First-principles data

Compound & Symmetry & Method & Remark & Result & observed \\
\hline
KNa$_{2}$Sb & Fm$\bar{3}$m & hybrid DFT (HSE06) & - & computed minimum direct band gap 1.50 eV & band gap 1.0 eV \\
SO$_{3}$ & Ama2 & hybrid DFT (HSE06) & - & computed minimum direct band gap 6.66 eV; computed E$_{gap}$ with SO coupling 6.62 eV & - \\
K3Ho3NpS8 & R-3m & hybrid DFT (HSE06) & 4f levels left out & computed minimum direct band gap 3.13 eV & - \\
Al(NH$_{3}$)$_{2}$Br$_{3}$ & C2/m & hybrid DFT (HSE06) & - & computed minimum direct band gap 5.18 eV; computed E$_{gap}$ with SO coupling 4.68 eV & - \\
OF & C2 & hybrid DFT (HSE06) & - & computed minimum direct band gap 5.33 eV & - \\
Rb2Li2PbO4 & C2/m & hybrid DFT (HSE06) & - & computed minimum direct band gap 3.13 eV; computed E$_{gap}$ with SO coupling 3.01 eV; computed direct band gap with SOC 3.14 eV & - \\
Cr2Sn2S5 & Pnma & HSE06+D3 & - & computed minimum direct band gap 1.77 eV; ρ 4.55 g/cc & - \\
Sr$_{3}$CaMnO$_{6}$ & R$\bar{3}$c & r²SCAN+U & - & computed minimum direct band gap 3.01 eV & - \\